Simulation summary

Cs1 F4 Mo1 (No. 14) was studied in HSE, where its theoretical minimum direct band gap equals 3.70 eV.